Simulation summary

## CdI2-type HfS2, [11-20] axis strained uniaxially by -3%
r2SCAN+D3(BJ) results
mean transverse strain: 0.516 %

## trigonal Hf2 S2 Se4 V1 in #164, [0001] axis strained uniaxially by -1.6%
r2SCAN+D3(BJ) results
mean transverse strain: 0.140 %

## tetragonal Ga7 N5 P2 in #119, [001] axis strained uniaxially by +1%
r2SCAN meta-GGA results
mean transverse strain: -0.324 %

## rhombohedral S3 Se2 Zn5 in #160, [0001] axis strained uniaxially by -0.75%
r2SCAN meta-GGA results
mean transverse strain: 0.187 %

## WMo3Se8 in P-6m2, +1.5% uniaxial strain along [11-20]
r2SCAN+D3(BJ) results
mean transverse strain: -0.300 %

## hexagonal Ga1 S1 Se1 Tl1 in #186, [11-20] axis strained uniaxially by +1.2%
HSE06+D3 results
mean transverse strain: -0.309 %